Simulation summary

compound	space group	functional	result
Ba3Hg2Cd6Zn4	I4/mmm, no. 139	r2SCAN meta-GGA	volume of the conventional unit cell 780.0 Å³; number of atoms in the cell 30; volume per atom 26.00 Å³
Sc3NiC4	Immm	GGA-PBE	unit cell volume (16 atoms) 179.2 Å³
Ag5CuGe2	Pmm2, no. 25	GGA-PBEsol	cell volume (Z = 1) 128.7 Å³
α-CsPbI3	Pm-3m, no. 221	PET-OMat-S (machine-learned potential)	unit-cell volume 261.6 Å³; number of atoms in the cell 5
MoB2S4	R3, no. 146	r²SCAN+rVV10	unit cell volume (hexagonal axes) 2371 Å³; number of formula units Z 21
InGa2Al2N5	Cm, no. 8	GGA-PBE	conventional cell volume (20 atoms) 240.7 Å³
LuZn3PAs2	P-6m2, no. 187	DFT-LDA	unit cell volume 166.7 Å³; number of formula units Z 1
Ag2GeS3	Cmc21	GGA-PBEsol	volume of the conventional unit cell (24 atoms) 517.2 Å³; volume per atom 21.55 Å³
Pb2ZnSn3Se6	C2/m	r2SCAN meta-GGA	cell volume V 656.3 Å³; number of formula units Z 2
CdIn2S4	Fd-3m, no. 227	optB88-vdW	volume of the unit cell 1327 Å³; number of formula units Z 8; volume per atom 23.70 Å³
Na2NiO2	Cmc21	SevenNet-l3i5 (machine-learned potential)	unit cell volume (20 atoms) 240.9 Å³
IrCo3Ni2	P3m1, no. 156	PET-OMat-S (machine-learned potential)	unit cell volume (Z = 1) 70.26 Å³
Cd3SnS3Te	R3m	r²SCAN+rVV10	unit cell volume (hexagonal axes, Z = 3) 667.8 Å³
ZrTe5	Cmcm, no. 63	r²SCAN+D4	volume of the unit cell (24 atoms) 825.1 Å³; volume per atom 34.38 Å³
Sn4SeS5	C2/m, no. 12	r²SCAN+rVV10	unit cell volume 514.6 Å³; number of formula units Z 2
Ru3P2	Pn-3m, no. 224	r2SCAN meta-GGA	unit cell volume (Z = 2) 157.4 Å³
TaAgCu2	P4/mmm, no. 123	rSCAN	conventional cell volume 58.51 Å³; number of formula units Z 1; volume per atom 14.63 Å³
ferroelectric LiNbO3	-	vdW-DF-C09	unit cell volume (hexagonal axes) 317.8 Å³; number of formula units Z 6; volume per atom 10.59 Å³
Rb2HI	P4/mmm	DFT-LDA	volume of the unit cell (Z = 1) 156.9 Å³; volume per atom 39.23 Å³
KAuTe	R32, no. 155	r2SCAN meta-GGA	unit-cell volume (hexagonal axes, Z = 9) 906.1 Å³
gray tin (Sn)	-	r2SCAN meta-GGA	cell volume V 282.3 Å³; number of atoms in the cell 8
K3NaSn3Se8	P4/nbm, no. 125	HSE06 hybrid DFT	unit-cell volume (Z = 2) 948.3 Å³
ZrSe2	P6_3mc, no. 186	r²SCAN+D3(BJ)	unit cell volume (6 atoms) 155.5 Å³
In3P2As	Imm2, no. 44	r2SCAN meta-GGA	unit-cell volume (12 atoms) 319.4 Å³; volume per atom 26.62 Å³
Cs2Hg2Te3	C2/m, no. 12	GGA-PBEsol	cell volume V 577.3 Å³; number of formula units Z 2; volume per atom 41.24 Å³
V2CAs MAX phase	-	PBE+D3	volume of the conventional unit cell 91.92 Å³; number of formula units Z 2; volume per atom 11.49 Å³
Hf3Sn2N2	R-3m, no. 166	r2SCAN meta-GGA	cell volume (hexagonal axes) 343.1 Å³; number of formula units Z 3
InGaBAlSb4	Pm, no. 6	HSE12s	volume of the conventional unit cell (8 atoms) 219.4 Å³
Ni5Ga3	Cmmm	MACE-MPA-0 (machine-learned potential)	unit cell volume 190.9 Å³; number of atoms in the cell 16; volume per atom 11.93 Å³
Sc6P2SbAs3	Cm	r2SCAN meta-GGA	unit cell volume 496.3 Å³; number of formula units Z 2
CdZn4Se4Te	R3m, no. 160	GGA-PBEsol	unit cell volume (hexagonal axes) 736.0 Å³; number of formula units Z 3; volume per atom 24.53 Å³
Ta5NbC2N4	Cm, no. 8	r2SCAN meta-GGA	volume of the unit cell 280.0 Å³; number of formula units Z 2